Computed values

Calculations on K₈Li₈Pb₇TiF₄₈ (#149) with PBE0 yield a conventional cell volume (72 atoms) of 1192 Å³. With PBEsol, we obtain for Zn₃Ru₂ (#213) a conventional cell volume (20 atoms) of 280.0 Å³. Calculations on Zr₈C₂O (#12) with r2SCAN yield a conventional cell volume of 399.3 Å³ and a number of formula units Z of 2. Calculations on Sn₃Se₂S₄ (#164) with r2SCAN+rVV10 yield a conventional cell volume (Z = 1) of 217.2 Å³. Calculations on Y₂Ta₃Si₄ (#62) with r2SCAN yield a conventional cell volume (Z = 4) of 641.9 Å³. Calculations on ZnCN2 (R-3m) with r2SCAN yield a conventional cell volume (hexagonal axes, Z = 3) of 127.5 Å³ and a volume per atom of 10.63 Å³. With LDA, we obtain for Sr4Hg3Ga (Pmm2) a conventional cell volume (Z = 1) of 235.9 Å³. Calculations on Mg₂As₂O₅ (#2) with r2SCAN yield a conventional cell volume of 472.3 Å³, a number of formula units Z of 4 and a volume per atom of 13.12 Å³. With r2SCAN+U, we obtain for Ba₅Ti₄MoO₁₅ (#65) a conventional cell volume of 646.5 Å³, a number of atoms in the cell of 50 and a volume per atom of 12.93 Å³. With r2SCAN, we obtain for BaCu₄As₂ (#166) a conventional cell volume (hexagonal axes, 21 atoms) of 375.5 Å³. With r2SCAN, we obtain for Zr₅MnGa₃ (#193) a conventional cell volume of 348.5 Å³ and a number of formula units Z of 2. With PET-MAD-S 1.6 (machine-learned potential), we obtain for RbGaPH (#156) a conventional cell volume (Z = 1) of 84.52 Å³ and a volume per atom of 21.13 Å³. Calculations on TaAsP (#13) with PET-MAD-S 1.6 (machine-learned potential) yield a conventional cell volume of 408.0 Å³ and a number of atoms in the cell of 24. With BLYP, we obtain for dhcp lanthanum metal (#194) a conventional cell volume (4 atoms) of 159.8 Å³. With r2SCAN+rVV10, we obtain for WMoO₆ (#6) a conventional cell volume of 98.03 Å³ and a number of formula units Z of 1. Calculations on Chevrel-phase Mo₆TlSe₈ with vdW-DF-cx yield a conventional cell volume (hexagonal axes) of 980.2 Å³, a number of atoms in the cell of 45 and a volume per atom of 21.78 Å³.